Simulation summary

formula & space group & case & functional & remark & result \\
\hline
hexagonal C3 Co1 N3 Ra3 & P63/m, no. 176 & - & r2SCAN meta-GGA & - & EFG tensor eigenvalue Vzz for C -5.43 ×10²¹ V/m²; EFG asymmetry parameter η at the C site 0.19; EFG tensor eigenvalue Vzz for N -3.44 ×10²¹ V/m²; EFG asymmetry parameter η at the N site 0.98; unsigned quadrupole coupling constant (QCC) of N 1.70 MHz; highest N NQR frequency 1.69 MHz \\
wurtzite GaN & P63mc, no. 186 & Ni_Ga center & r²SCAN with HSE06 band edges & further charges may be stable & zero-phonon line energy E_ZPL for capture of a hole by the defect with charge -1 2.11 eV; structural relaxation energy after a defect of charge -1 captures a hole 0.39 eV; average phonon energy for hole capture in charge state -1 68 meV; lower-bound estimate of the Huang–Rhys parameter S for hole trapping in charge state -1 5.8; crossing-point barrier for nonradiative multiphonon hole capture by the center in charge state -1 1.87 eV; luminescence peak if a centre of charge -1 captures a hole radiatively 1.72 eV \\
trigonal Se5 Sn4 Te1 Zn2 & P3m1, no. 156 & cell parameters taken from Hg4Zn2Se5Te & HSE06 hybrid DFT & - & computed E_gap 0.0 eV \\
RbMnP & P4/nmm & - & r²SCAN+rVV10 & - & EFG tensor eigenvalue Vzz for Rb 0.118 ×10²¹ V/m²; EFG asymmetry parameter η at the Rb site 0.00; unsigned quadrupole coupling constant (QCC) of Rb 0.380 MHz; highest Rb NQR frequency 0.190 MHz; EFG tensor eigenvalue Vzz for Mn 2.99 ×10²¹ V/m²; EFG asymmetry parameter η at the Mn site 0.00 \\